## monoclinic Tl5AsSe (P21/m, No. 11)
r2SCAN+rVV10 results
average QTAIM charge of Tl: 0.32 e
average QTAIM charge of As: -0.73 e
average QTAIM charge of Se: -0.86 e

## cubic TiRhIrIn (F-43m, No. 216)
r2SCAN meta-GGA results
average QTAIM charge of Ti: 1.56 e
average QTAIM charge of Rh: -0.79 e
average QTAIM charge of Ir: -1.41 e
average QTAIM charge of In: 0.64 e

## orthorhombic Mg2Ag2Al (Immm, No. 71)
r2SCAN meta-GGA results
average QTAIM charge of Mg: 1.54 e
average QTAIM charge of Ag: -1.87 e
average QTAIM charge of Al: 0.67 e

## Zr3CuAl3Ge2 (P-62m)
r2SCAN meta-GGA results
average QTAIM charge of Zr: 1.32 e
average QTAIM charge of Cu: -2.51 e
average QTAIM charge of Al: 1.03 e
average QTAIM charge of Ge: -2.27 e

## CuTe2 (P-3m1)
r2SCAN+rVV10 results
average QTAIM charge of Cu: 0.19 e
average QTAIM charge of Te: -0.09 e

## triclinic LaAgW2O8 (P-1, No. 2)
r2SCAN meta-GGA results
average QTAIM charge of Ag: 0.75 e
average QTAIM charge of La: 2.30 e
average QTAIM charge of W: 3.06 e
average QTAIM charge of O: -1.15 e

## orthorhombic LiEu3O4 (Pnma, No. 62)
r2SCAN meta-GGA results
average QTAIM charge of Li: 0.87 e
average QTAIM charge of Eu: 1.68 e
average QTAIM charge of O: -1.47 e

## monoclinic Ba2RhIrGa6 (C2/m, No. 12)
r2SCAN meta-GGA results
average QTAIM charge of Ba: 1.20 e
average QTAIM charge of Rh: -1.08 e
average QTAIM charge of Ir: -1.42 e
average QTAIM charge of Ga: 0.02 e

## hexagonal Sr3PdGa3Ge2 (P-62m, No. 189)
r2SCAN meta-GGA results
average QTAIM charge of Sr: 1.32 e
average QTAIM charge of Pd: -0.98 e
average QTAIM charge of Ga: -0.15 e
average QTAIM charge of Ge: -1.26 e

## C9H5F3Hg (P212121)
r2SCAN+rVV10 results
average QTAIM charge of Hg: 0.66 e
average QTAIM charge of F: -0.67 e

## orthorhombic Zr2Ga3 (Fdd2, No. 43)
r2SCAN meta-GGA results
average QTAIM charge of Zr: 1.26 e
average QTAIM charge of Ga: -0.84 e

## Y3Au2In9 (Immm)
r2SCAN meta-GGA results
average QTAIM charge of Y: 1.57 e
average QTAIM charge of Au: -1.16 e
average QTAIM charge of In: -0.27 e